According to LDA, AuAlGeSe4 (space group No. 82) has a unit cell volume (Z = 2) of 326.9 Å³.
According to GGA-PBEsol, Zr3TiO8 (space group No. 121) has a volume of the unit cell of 262.2 Å³ and a number of atoms in the cell of 24.
According to LAK, HfZrGeN (space group P-6m2) has a unit cell volume of 127.5 Å³ and a number of atoms in the cell of 8.
At the r²SCAN level, Ir2Co3Rh (space group No. 25) shows a conventional cell volume of 76.48 Å³ and a number of formula units Z of 1.
According to r2SCAN+U, NaGdTiO4 (space group Ama2) has a unit cell volume of 424.8 Å³ and a number of atoms in the cell of 28.
According to GGA-PBEsol, Hf2Sn2O (space group P4/mmm) has a volume of the conventional unit cell (5 atoms) of 95.63 Å³.
At the GGA-PBEsol level, MnCo4In5 (space group P4/mmm) shows a volume of the unit cell (10 atoms) of 149.6 Å³.
At the r²SCAN level, ScGaN2 (space group No. 33) shows a volume of the conventional unit cell of 204.2 Å³ and a number of atoms in the cell of 16.
At the vdW-DF3-opt1 level, TiMoCN (space group No. 119) shows a unit-cell volume (16 atoms) of 157.9 Å³.
At the r2SCAN+rVV10 level, RuIr2O7 (space group No. 18) shows a unit-cell volume of 835.2 Å³, a number of formula units Z of 8 and a volume per atom of 10.44 Å³.
At the HSE06+D3 level, Mg7Si4O14(OH)2 (space group No. 5) shows a unit cell volume (Z = 2) of 524.9 Å³.
According to HSE, PtPd2Zn6 (space group No. 12) has a unit-cell volume (18 atoms) of 258.2 Å³.
According to vdW-DF-cx, MgY3C (space group Pm-3m) has a unit cell volume of 121.0 Å³ and a number of formula units Z of 1.
According to SevenNet-l3i5 (machine-learned potential), Mn4Al4Si3Ge (space group No. 107) has a unit cell volume of 342.5 Å³, a number of formula units Z of 2 and a volume per atom of 14.27 Å³.
At the r²SCAN level, Ga6N5P (space group P31m) shows a cell volume (12 atoms) of 151.3 Å³ and a volume per atom of 12.61 Å³.
According to r2SCAN+rVV10, Cs2Zn5O6 (space group No. 22) has a unit-cell volume of 942.8 Å³, a number of formula units Z of 4 and a volume per atom of 18.13 Å³.
According to r²SCAN, NiRuRhIr (space group R3m) has a unit cell volume (hexagonal axes) of 158.0 Å³ and a number of atoms in the cell of 12.
According to GFN1-xTB (tight binding), CSi3 (space group P2/m) has a cell volume of 131.2 Å³, a number of atoms in the cell of 8 and a volume per atom of 16.40 Å³.
At the GGA-PBEsol level, zinc-blende cadmium monosulfide shows a unit cell volume of 198.6 Å³ and a number of formula units Z of 4.
According to MACE-MPA-0 (machine-learned potential), NaBaCeNbO6 (space group No. 216) has a unit cell volume (Z = 4) of 619.8 Å³.
According to LDA, MgZnF4 (space group No. 65) has a cell volume V of 128.4 Å³ and a number of atoms in the cell of 12.
According to r²SCAN, KVCl6 (space group R-3) has a unit cell volume (hexagonal axes, 24 atoms) of 612.1 Å³.
According to rev-vdW-DF2, CdInO2Cl (space group No. 164) has a unit cell volume (Z = 2) of 175.1 Å³ and a volume per atom of 17.51 Å³.
At the r²SCAN level, Ba2ZnRuO6 (space group No. 225) shows a unit cell volume (Z = 4) of 525.2 Å³ and a volume per atom of 13.13 Å³.
According to r²SCAN, RhPdCuSn (space group No. 216) has a cell volume (16 atoms) of 239.4 Å³.
According to vdW-DF2, Fe2P-type Pt2Ge has a cell volume V of 162.0 Å³ and a number of formula units Z of 3.
At the r²SCAN level, Ca3Mo9P4 (space group No. 194) shows a cell volume of 593.0 Å³ and a number of atoms in the cell of 32.
According to GGA-PBEsol, Mn3Ir4 (space group No. 139) has a unit cell volume of 176.3 Å³ and a number of formula units Z of 2.
According to MS2, Ti2AlC MAX phase has a cell volume V (8 atoms) of 110.3 Å³.
According to GGA-PBEsol, SrInP (space group No. 156) has a unit-cell volume of 82.80 Å³ and a number of atoms in the cell of 3.
According to r²SCAN, BaNi5As3 (space group Cmcm) has a conventional cell volume of 556.6 Å³, a number of formula units Z of 4 and a volume per atom of 15.46 Å³.
At the r²SCAN level, SrCdPF (space group No. 129) shows a volume of the unit cell of 161.8 Å³ and a number of atoms in the cell of 8.